Computed values

r2SCAN+rVV10 run on ZrMoS₄ in P2/m, monoclinic (remark: another spin order may be lower) finished: magnetic moment = 1.68 μB/formula unit